rhombohedral CdGeBr6 (R-3)
functional: DFT-r2SCAN
remark: without LO-TO splitting
highest phonon wavenumber at q = 0 (without LO–TO splitting): 195 cm-1

rhombohedral Cr8GaZn3S16 (R3m)
functional: DFT-r2SCAN
remark: without LO-TO splitting
highest phonon wavenumber at q = 0 (without LO–TO splitting): 391 cm-1

Ta2Nb2CN (P3m1), +2% biaxial strain in the (0001) plane
functional: DFT-r2SCAN
remark: without LO-TO splitting
highest phonon wavenumber at q = 0 (without LO–TO splitting): 610 cm-1

RbAuH2I4 (I222), on the lattice of RbAgH2I4
functional: optB88-vdW
remark: without LO-TO splitting
highest phonon wavenumber at q = 0 (without LO–TO splitting): 625 cm-1

LuOH (F-43m)
functional: DFT-r2SCAN
remark: without LO-TO splitting
highest phonon wavenumber at q = 0 (without LO–TO splitting): 1145 cm-1

Ni2FeO2(BO3) (Pbam)
functional: r2SCAN+U
remark: without LO-TO splitting
highest phonon wavenumber at q = 0 (without LO–TO splitting): 1328 cm-1

orthorhombic Er2S3 (Pnma)
functional: DFT-r2SCAN
remark: without LO-TO splitting
highest phonon wavenumber at q = 0 (without LO–TO splitting): 350 cm-1

Li2HgGeTe4 (I-42m)
functional: SevenNet-0 (machine-learned potential)
remark: without LO-TO splitting
highest phonon wavenumber at q = 0 (without LO–TO splitting): 277 cm-1

Pd4Zn2GaSn (P4/mmm)
functional: DFT-PBEsol
remark: without LO-TO splitting
highest phonon wavenumber at q = 0 (without LO–TO splitting): 205 cm-1

cubic LuLiC (F-43m)
functional: DFT-PBEsol
remark: without LO-TO splitting
highest phonon wavenumber at q = 0 (without LO–TO splitting): 485 cm-1

rhombohedral AgCaSeI (R-3m), keeping the CaAgTeI lattice
functional: PET-OMat-S+D3(BJ) (machine-learned potential)
remark: without LO-TO splitting
highest phonon wavenumber at q = 0 (without LO–TO splitting): 213 cm-1

hexagonal AlGaLa (P-6m2)
functional: vdW-DF3-opt1
remark: without LO-TO splitting
highest phonon wavenumber at q = 0 (without LO–TO splitting): 327 cm-1

monoclinic Mo2VS4 (C2/m)
functional: DFT-r2SCAN
remark: has imaginary modes; without LO-TO splitting
highest phonon wavenumber at q = 0 (without LO–TO splitting): 421 cm-1

hexagonal Ni3Cu2La (P6/mmm)
functional: DFT-r2SCAN
remark: without LO-TO splitting
highest phonon wavenumber at q = 0 (without LO–TO splitting): 291 cm-1

RuPb4P4 (P1)
functional: DFT-r2SCAN
remark: without LO-TO splitting
highest phonon wavenumber at q = 0 (without LO–TO splitting): 340 cm-1

rhombohedral ZnHOF (R3m), relaxed from the Cm phase
functional: DFT-r2SCAN
remark: without LO-TO splitting
highest phonon wavenumber at q = 0 (without LO–TO splitting): 3468 cm-1

monoclinic Hf2CsBr9 (P2/c)
functional: r2SCAN+rVV10
remark: without LO-TO splitting
highest phonon wavenumber at q = 0 (without LO–TO splitting): 244 cm-1

SrZn(CN2)2 (Cmcm)
functional: DFT-r2SCAN
remark: has imaginary modes; without LO-TO splitting
highest phonon wavenumber at q = 0 (without LO–TO splitting): 2246 cm-1

monoclinic VYOSe2 (C2/m), P = 5 GPa
functional: DFT-r2SCAN
remark: without LO-TO splitting
highest phonon wavenumber at q = 0 (without LO–TO splitting): 521 cm-1

rhombohedral VCu3S3Se (R3m)
functional: DFT-PBEsol
remark: without LO-TO splitting
highest phonon wavenumber at q = 0 (without LO–TO splitting): 444 cm-1

orthorhombic NiTiGe (Pnma), +1.5% (001) biaxial strain
functional: DFT-PBEsol
remark: without LO-TO splitting
highest phonon wavenumber at q = 0 (without LO–TO splitting): 305 cm-1

trigonal Ru2HfSc2 (P-3m1)
functional: DFT-PBEsol
remark: without LO-TO splitting
highest phonon wavenumber at q = 0 (without LO–TO splitting): 228 cm-1

Ag2GeS3 (Cmc21)
functional: DFT-r2SCAN
remark: without LO-TO splitting
highest phonon wavenumber at q = 0 (without LO–TO splitting): 415 cm-1

monoclinic AuPdCa2 (P2_1/m)
functional: SevenNet-0 (machine-learned potential)
remark: without LO-TO splitting
highest phonon wavenumber at q = 0 (without LO–TO splitting): 169 cm-1